Simulation summary

We ran optB88-vdW on AuZn$_2$ (Immm) (on the lattice of AuAg2) (remark: doubtful) and found that its mean Fermi velocity is 11.37 10⁵ m/s.
When Bi4NbO8Br (Pbcn) is calculated with r2SCAN shifted to the HSE06 gap, the onset of direct absorption at 1 per μm is 3.81 eV, the calculated onset above band gap is 1.02 eV, the onset of direct absorption at 10 per μm is 4.51 eV, the direct absorption at 589 nm is 0.00 per μm and the efficiency of an ideal solar cell 0.5 μm thick by direct absorption is 2.5 %.
When Fr$_2$RhF$_5$ (P4/mmm) is calculated with PBEsol, the lowest optical phonon at the zone centre (negative if imaginary) is -105.4 cm⁻¹.
We ran r2SCAN with HSE06 band edges on a native Ca interstitial in orthorhombic Ca$_3$AsN (in the growth that favours it most) (remark: further charges may be stable) and found that its formation energy with Fermi level at valence band top (charge +1) is 2.29 eV and its formation energy with Fermi level at valence band top (charge 0) is 3.98 eV.